Simulation summary

When intermetallic LaNiAg in No. 63 is calculated with r2SCAN, the r.m.s. band velocity at the Fermi level is 0.42 ×10⁶ m/s, the Allen–Dynes logarithmically averaged phonon energy is 10 meV, the α²F(ω)/ω-weighted RMS phonon energy is 12 meV, the λ⟨ω²⟩ is 77 meV², the phonon energy at which the cumulative electron-phonon coupling λ(ω) reaches half its total is 11 meV and the phonon cutoff energy is 23 meV.
When Hf4C3N in Pm-3m is calculated with PBEsol + SOC, the r.m.s. band velocity at the Fermi level is 0.78 ×10⁶ m/s, the Allen–Dynes logarithmically averaged phonon energy is 37 meV, the α²F(ω)/ω-weighted RMS phonon energy is 52 meV, the λ⟨ω²⟩ is 890 meV², the phonon energy at which the cumulative electron-phonon coupling λ(ω) reaches half its total is 60 meV and the phonon cutoff energy is 88 meV.
When the scandium nickel germanide ScNiGe in No. 62 is calculated with r2SCAN, the r.m.s. band velocity at the Fermi level is 0.41 ×10⁶ m/s, the Allen–Dynes logarithmically averaged phonon energy is 17 meV, the α²F(ω)/ω-weighted RMS phonon energy is 20 meV, the λ⟨ω²⟩ is 140 meV², the phonon energy at which the cumulative electron-phonon coupling λ(ω) reaches half its total is 18 meV and the phonon cutoff energy is 36 meV.
We ran r2SCAN on the lanthanum magnesium arsenide La₆Mg₂₃As in No. 225 and found that its r.m.s. band velocity at the Fermi level is 0.24 ×10⁶ m/s, its Allen–Dynes logarithmically averaged phonon energy is 12 meV, its α²F(ω)/ω-weighted RMS phonon energy is 17 meV, its λ⟨ω²⟩ is 130 meV², its phonon energy at which the cumulative electron-phonon coupling λ(ω) reaches half its total is 10 meV and its phonon cutoff energy is 37 meV.
When the hafnium zirconium nitride Hf₂ZrN₂ in No. 166 is calculated with r2SCAN, the r.m.s. band velocity at the Fermi level is 0.50 ×10⁶ m/s, the Allen–Dynes logarithmically averaged phonon energy is 26 meV, the α²F(ω)/ω-weighted RMS phonon energy is 38 meV, the λ⟨ω²⟩ is 490 meV², the phonon energy at which the cumulative electron-phonon coupling λ(ω) reaches half its total is 22 meV and the phonon cutoff energy is 65 meV.
When LaPt2Zn2 in I4/mmm is calculated with PBEsol + SOC, the r.m.s. band velocity at the Fermi level is 0.62 ×10⁶ m/s, the Allen–Dynes logarithmically averaged phonon energy is 6.3 meV, the α²F(ω)/ω-weighted RMS phonon energy is 10 meV, the λ⟨ω²⟩ is 50 meV², the phonon energy at which the cumulative electron-phonon coupling λ(ω) reaches half its total is 6.3 meV and the phonon cutoff energy is 25 meV.
We ran PBEsol + SOC on 1T-ZrTe₂ in No. 164 and found that its r.m.s. band velocity at the Fermi level is 0.50 ×10⁶ m/s, its D(EF) including both spins is 0.40 per eV per atom, its electron-phonon coupling parameter λep is 0.38, its transport electron-phonon coupling constant is 0.46, its median phonon energy weighted by α_tr²F(ω)/ω is 14 meV and its phonon energy at which the cumulative resistivity at 77 K reaches 50% of its total is 13 meV.